Simulation summary

ordered Al1.5Ga0.5O3 (space group R-3, No. 148) | MACE-MPA-0 (machine-learned potential) | unit cell volume (hexagonal axes, 30 atoms) 285.9 Å³ | volume per atom 9.530 Å³
La2Pt2Pd4B (lanthanum platinum palladium boride) (space group I4/mmm, No. 139) | r²SCAN | volume of the unit cell 315.9 Å³ | number of atoms in the cell 18
Th3N4 (thorium nitride) (space group I-43d, No. 220) | r²SCAN | cell volume 446.0 Å³ | number of formula units Z 4 | volume per atom 15.93 Å³
AuSb (gold antimonide) (space group Fm-3m, No. 225) | SCAN+rVV10 | unit cell volume (Z = 4) 178.6 Å³ | volume per atom 22.32 Å³
ordered In0.5Al1.5O3 (space group R3, No. 146) | GGA-PBEsol | volume of the conventional unit cell (hexagonal axes, 30 atoms) 284.4 Å³ | volume per atom 9.479 Å³
Mg4P6ON12 (space group I-43m, No. 217) | r²SCAN | unit-cell volume (46 atoms) 528.1 Å³
SnSi5 (tin silicide) (space group P2/m, No. 10) | GFN1-xTB (tight binding) | volume of the conventional unit cell 280.2 Å³ | number of formula units Z 2 | volume per atom 23.35 Å³
Sc7Ge2Te2 (space group Imm2, No. 44) | GGA-PBEsol | unit cell volume 475.9 Å³ | number of formula units Z 2
Y4GaN5 (yttrium gallium nitride) (space group P2/m, No. 10) | r²SCAN | cell volume V 284.8 Å³ | number of atoms in the cell 20 | volume per atom 14.24 Å³
intermetallic Y6Au5Sn (space group Cmmm, No. 65) | r²SCAN | unit cell volume 568.6 Å³ | number of atoms in the cell 24
Li4AgCl5 (lithium silver chloride) (space group R3m, No. 160) | LDA | volume of the conventional unit cell (hexagonal axes) 598.9 Å³ | number of atoms in the cell 30
CdAlBiSe (cadmium aluminum bismuth selenide) (space group R3m, No. 160) | LDA | unit cell volume (hexagonal axes) 346.3 Å³ | number of atoms in the cell 12 | volume per atom 28.86 Å³
intermetallic Ti3Fe2Al (space group P4/mmm, No. 123) | PET-OMat-S (machine-learned potential) | conventional cell volume (6 atoms) 84.12 Å³
Ba2Co4Ge3As (space group Amm2, No. 38) | r²SCAN | conventional cell volume (20 atoms) 405.6 Å³
ordered Sc0.5In0.25Al0.25N (space group Cmmm, No. 65) | WC | unit-cell volume (16 atoms) 173.9 Å³
WAlSeS3 (space group Amm2, No. 38) | SOGGA | volume of the unit cell 229.2 Å³ | number of formula units Z 2